Computed values

Crystal	Symmetry	Method	Result
orthorhombic TaRh	Pmma	HSE	DOS within ~0.2 eV of EF 0.628 states/eV per atom; average electron speed at the Fermi level 5.288 10⁵ m/s
orthorhombic Ni2AgSn	Ama2	HSE	V/N 14.6 Å³ per atom